Calculated properties

Calculations on SnFe₈Ta₃ (R3m) with mBEEF yield a magnetization M of 1.08 μB per atom. With r²SCAN, we obtain for Zn₅AuPd₆ (Immm) an electronic density of states at the Fermi level N(EF) of 0.21 per eV per atom. Calculations on U₂Cs₂O₇ (C2/m) with r²SCAN yield an E_f of -3.03 eV/atom. Experiment gives U2Cs2O7 (C2/m) a formation enthalpy of -754.3 kcal/mol, or -2.974 eV/atom (powder, 298 K, solution calorimetry). Calculations on a Li atom occupying a Ca lattice site (Li_Ca) in CaF₂ (Fm3̄m) with r2SCAN with HSE06 band edges yield a (0/+1) thermodynamic transition level above the valence band edge of 0.50 eV, a (0/+1) thermodynamic transition level below the conduction band edge of 8.95 eV, a (-1/0) thermodynamic transition level above the valence band edge of 1.48 eV and a (-1/0) thermodynamic transition level below the conduction band edge of 7.97 eV. With r²SCAN, we obtain for Zr₅Y (P6̄2m) a Re(ε) at 633 nm of -1.5 and an imaginary part of the dielectric function at 633 nm of 32. Calculations on Ir₂RhTe₆ (C2/m) with r²SCAN yield a C11 of 204 GPa, a C12 of 64.1 GPa, a C13 of 66.6 GPa, a C22 of 182 GPa, a C23 of 53.5 GPa and a C33 of 106 GPa. Calculations on free holes in Al₂InBiS₆ (C2/c) with r2SCAN+SOC yield a Seebeck coefficient (1e+18 cm⁻³ doping, 900 K) of 674 μV/K, a Seebeck coefficient (1e+19 cm⁻³ doping, 900 K) of 476 μV/K, a Seebeck coefficient (1e+20 cm⁻³ doping, 900 K) of 282 μV/K and a Seebeck coefficient (1e+21 cm⁻³ doping, 900 K) of 112 μV/K. Calculations on P4/mmm TlAlF4(001) on Fm-3m SrO(100) with r2SCAN+rVV10 with HSE06 band edges yield a hole barrier from TlAlF₄ into SrO of -1.64 eV and an electron barrier from SrO into TlAlF₄ of -1.15 eV. With BLYP, we obtain for A7 Sb (remark: it relaxed far from the starting structure; from a calculation that gave no moduli) an elastic stiffness c11 of 27.3 GPa, an elastic stiffness c12 of 5.7 GPa, an elastic stiffness c13 of 0.0 GPa, an elastic stiffness c33 of 0.2 GPa, an elastic stiffness c44 of 0.1 GPa and an elastic stiffness c66 of 10.8 GPa. Experimentally, Sb (R-3m) has a C11 of 101 GPa (trigonal, single crystal, 298 K), a C12 of 30.9 GPa (single crystal, 298 K), a C13 of 29.2 GPa (single crystal, 295 K), a C33 of 45 GPa (single crystal, 295 K), a C44 of 39.6 GPa (trigonal, single crystal, 298 K) and a C66 of 34.2 GPa (single crystal, 298 K). Calculations on ThIn₂BaCl₈ (Pmmm) with r2SCAN+rVV10 yield an electron m* (∥ a) of 4.0 m0. Calculations on the Cl–vacancy pair moving on the O sublattice in monoclinic ZrO₂ (singly positive) with RPA+ on r2SCAN's orbitals (remark: At the highest saddle the closed shell isn't the lowest electronic state; this method missed its lab check) yield a hopping barrier within the (1 0 0) plane of 2.57 eV. With HSE06+D3, we obtain for Au₂N₄TeSe (P1̄) (P1̄ configuration, 100% heteroatomic pairs) a configurational energy (P1 ordering taken as zero) of 1.893 meV atom⁻¹. With r²SCAN, we obtain for SnCuSr (P4/nmm) a DOS near EF (about ±0.2 eV) of 0.492 states/eV per atom, an isotropically averaged Drude plasma energy of 3.927 eV, a ħω_p,ab of 4.707 eV, a bare c-axis plasma frequency ωp,c of 1.393 eV, a direction-averaged ρλ of 18.97 10⁻¹⁶ Ω m² and an in-plane ρλ product of 13.24 10⁻¹⁶ Ω m². With PBEsol+SOC, we obtain for PbLi₄Sb₂ (R3̄m) an average volume per atom of 22.2 Å^3/atom. With r²SCAN, we obtain for Ca2RuAuO6 (R3) (remark: doubtful: it includes the strain energy of another functional's geometry) an E_f of -1.72 eV/atom. Calculations on free carriers (electrons) in AlLaBaO₄ (P2₁2₁2₁) with HSE06+SOC yield a Seebeck coefficient (1e+18 cm⁻³ doping, 300 K) of -620 μV/K, a Seebeck coefficient (1e+19 cm⁻³ doping, 300 K) of -423 μV/K, a Seebeck coefficient (1e+20 cm⁻³ doping, 300 K) of -229 μV/K and a Seebeck coefficient (1e+21 cm⁻³ doping, 300 K) of -76 μV/K. With r2SCAN with HSE06 band edges, we obtain for Li vacancy in Rb2Li2SiO4 (P-1) (site 2i at 0.43 0.19 0.44, in the growth that favours it most) (remark: further charges may be stable) an energy of formation for net charge 0 with the electron chemical potential at the VBM of 1.13 eV and an energy of formation for net charge -1 with the electron chemical potential at the VBM of 2.92 eV. With r²SCAN, we obtain for Sc₄BS₃(011̄5) (R3̄m) a γ_surf of 0.76 J m⁻². With r²SCAN, we obtain for Ca3Ni4Ga7 (C2/m) a bare intraband plasma frequency ħω_p of 3.80 eV, a lowest unscreened intraband plasma energy over electric-field directions of 2.91 eV, a first (lowest) plasmon energy of 13.67 eV, a localized surface plasmon resonance quality factor −ε1/ε2 at 633 nm of 0.40, a solar-weighted absorptance of an optically thick sample of 35 % and a visible transmittance T_vis at a film thickness of 10 nm of 24 %. Calculations on IrCuIn4 (I4/mcm) with r²SCAN yield an average volume per atom of 20.0 Å^3/atom. With r²SCAN, we obtain for RhTi₆As₂ (P6̄2m) a volume-normalised absorption cross-section of a small spherical particle in water over 400–700 nm of 14 μm²/μm³ and a volume-normalised absorption cross-section of a small spherical particle in water over 700–1350 nm of 3.9 μm²/μm³. Calculations on Sn₅Rh₆B₂ (P6̄2m) with HSE06+SOC yield an undoped Seebeck coefficient α at 300 K (scattering rate ∝ DOS) of -1 μV/K, an undoped Seebeck coefficient α at 600 K (scattering rate ∝ DOS) of -1 μV/K and an undoped Seebeck coefficient α at 900 K (scattering rate ∝ DOS) of 1 μV/K. With HSE06, we obtain for the inner-shell 3d5/2 electrons of Ge atoms in wurtzite-derived MgGeN₂ a binding energy with respect to the top of the valence band of 28.29 eV. Calculations on AlNaTe₂ (I4̄2d) with r2SCAN+rVV10 shifted to the HSE06 gap yield an absorption threshold for vertical transitions at α = 1 μm⁻¹ of 3.31 eV, a calculated E_onset − Eg of 0.22 eV, an absorption threshold for vertical transitions at α = 10 μm⁻¹ of 3.77 eV, an α_dir(589 nm) of 0.00 per μm and an ideal PCE at 0.5 μm absorber thickness (direct transitions only) of 2.4 %.